First-principles data

With r²SCAN, we obtain for the 99Ru Mössbauer spectrum of Sr2La4Mg2RuO12 [I4/mmm] a chemical isomer shift of Ru relative to ruthenium metal of -0.28 mm/s.

With r²SCAN, we obtain for the 99Ru Mössbauer spectrum of Zr$_{2}$MoRu [P4/mmm] a chemical isomer shift of Ru relative to ruthenium metal of -0.07 mm/s, a ruthenium nuclear quadrupole coupling e²Qq of -0.26 mm/s, a V$_{zz}$ at the Ru nucleus of -3.37 ×10²¹ V/m² and a Ru-site field-gradient asymmetry parameter of 0.00.

With r²SCAN, we obtain for the 99Ru Mössbauer spectrum of Y$_{4}$RuIr$_{3}$ [P4/mmm] a chemical isomer shift of Ru relative to ruthenium metal of -0.21 mm/s, a ruthenium nuclear quadrupole coupling e²Qq of 0.20 mm/s, a V$_{zz}$ at the Ru nucleus of 2.61 ×10²¹ V/m² and a Ru-site field-gradient asymmetry parameter of 0.00.

With r²SCAN, we obtain for the 99Ru Mössbauer spectrum of Zr2RuAl3 [R-3m] a chemical isomer shift of Ru relative to ruthenium metal of -0.19 mm/s, a ruthenium nuclear quadrupole coupling e²Qq of 0.34 mm/s, a V$_{zz}$ at the Ru nucleus of 4.42 ×10²¹ V/m² and a Ru-site field-gradient asymmetry parameter of 0.00.

Calculations on the 99Ru Mössbauer spectrum of LaRuGeO [P4/nmm] with r2SCAN+rVV10 yield a chemical isomer shift of Ru relative to ruthenium metal of -0.50 mm/s, a ruthenium nuclear quadrupole coupling e²Qq of 0.66 mm/s, a V$_{zz}$ at the Ru nucleus of 8.57 ×10²¹ V/m² and a Ru-site field-gradient asymmetry parameter of 0.00.

With r²SCAN, we obtain for the 99Ru Mössbauer spectrum of LiLa$_{2}$RuO$_{6}$ [P2$_{1}$/c] a chemical isomer shift of Ru relative to ruthenium metal of 0.09 mm/s, a ruthenium nuclear quadrupole coupling e²Qq of -0.06 mm/s and a V$_{zz}$ at the Ru nucleus of -0.78 ×10²¹ V/m².

With r²SCAN, we obtain for the 99Ru Mössbauer spectrum of Mo$_{2}$RuAl [Immm] a chemical isomer shift of Ru relative to ruthenium metal of -0.24 mm/s, a ruthenium nuclear quadrupole coupling e²Qq of -0.51 mm/s, a V$_{zz}$ at the Ru nucleus of -6.62 ×10²¹ V/m² and a Ru-site field-gradient asymmetry parameter of 0.77.

With r²SCAN, we obtain for the 99Ru Mössbauer spectrum of GdRuGe [Pnma] a chemical isomer shift of Ru relative to ruthenium metal of -0.37 mm/s, a ruthenium nuclear quadrupole coupling e²Qq of 0.52 mm/s, a V$_{zz}$ at the Ru nucleus of 6.72 ×10²¹ V/m² and a Ru-site field-gradient asymmetry parameter of 0.25.

With r²SCAN, we obtain for the 99Ru Mössbauer spectrum of Ca$_{2}$RuIrGe$_{2}$ [Ibam] a chemical isomer shift of Ru relative to ruthenium metal of -0.45 mm/s, a ruthenium nuclear quadrupole coupling e²Qq of 0.46 mm/s, a V$_{zz}$ at the Ru nucleus of 5.91 ×10²¹ V/m² and a Ru-site field-gradient asymmetry parameter of 0.94.

With r²SCAN, we obtain for the 99Ru Mössbauer spectrum of Ag3RuF6 [P21/c] a chemical isomer shift of Ru relative to ruthenium metal of -0.78 mm/s, a ruthenium nuclear quadrupole coupling e²Qq of -1.68 mm/s, a V$_{zz}$ at the Ru nucleus of -21.6 ×10²¹ V/m² and a Ru-site field-gradient asymmetry parameter of 0.02.

With r²SCAN, we obtain for the 99Ru Mössbauer spectrum of SrNiRu2O8 [C2/m] a chemical isomer shift of Ru relative to ruthenium metal of 0.42 mm/s, a ruthenium nuclear quadrupole coupling e²Qq of 0.38 mm/s, a V$_{zz}$ at the Ru nucleus of 4.90 ×10²¹ V/m² and a Ru-site field-gradient asymmetry parameter of 0.04.

Calculations on the 99Ru Mössbauer spectrum of Ca$_{3}$Ru$_{2}$Ge$_{4}$ [C2/m] with r²SCAN yield a chemical isomer shift of Ru relative to ruthenium metal of -0.39 mm/s, a ruthenium nuclear quadrupole coupling e²Qq of -0.28 mm/s, a V$_{zz}$ at the Ru nucleus of -3.68 ×10²¹ V/m² and a Ru-site field-gradient asymmetry parameter of 0.59.